Simulation summary

ScGaN2 (R3m) / MACE-MPA-0 (machine-learned potential) / cell volume V (hexagonal axes, 24 atoms) 316.6 Å³ / volume per atom 13.19 Å³
Au5Zn4Bi (P4/mmm) / r2SCAN / cell volume V 173.6 Å³ / number of formula units Z 1
rock-salt lead monoselenide / PBEsol / cell volume V (Z = 4) 232.1 Å³
Cs2NaVSe4 (P21/m) / r2SCAN+rVV10 / cell volume V (Z = 2) 535.0 Å³ / volume per atom 33.44 Å³
CaFeC (P4/nmm) / PBEsol / cell volume V (Z = 2) 93.54 Å³ / volume per atom 15.59 Å³
Co2Pd8Pt (C2/m) / r2SCAN / cell volume V (Z = 2) 317.7 Å³
Sr2CuO2Br2 (I4/mmm) / PBE+D3 / cell volume V 272.0 Å³ / number of atoms in the cell 14
IrV2NbO8 (C2/m) / PET-OMat-S (machine-learned potential) / cell volume V 264.5 Å³ / number of atoms in the cell 24
Sr6Co5O15 (R32) / r2SCAN / cell volume V (hexagonal axes, 78 atoms) 961.7 Å³
SrAu2Ga (R-3m) / HISS / cell volume V (hexagonal axes, Z = 3) 288.9 Å³
Hg8Cd7PdO16 (P-1) / HSE06 / cell volume V (64 atoms) 1057 Å³
CdGaSbS (R3m) / PBEsol / cell volume V (hexagonal axes, Z = 3) 320.1 Å³
K2TaNbO6 (P-31c) / PBE / cell volume V 316.6 Å³ / number of atoms in the cell 20
PdSe6Br2 (P-1) / r2SCAN+rVV10 / cell volume V 240.3 Å³ / number of atoms in the cell 9
Yb2O2(CN2) (P-3m1) / r2SCAN / cell volume V (7 atoms) 92.54 Å³
Ti6CSb (R-3) / HSE06 / cell volume V (hexagonal axes) 384.6 Å³ / number of atoms in the cell 24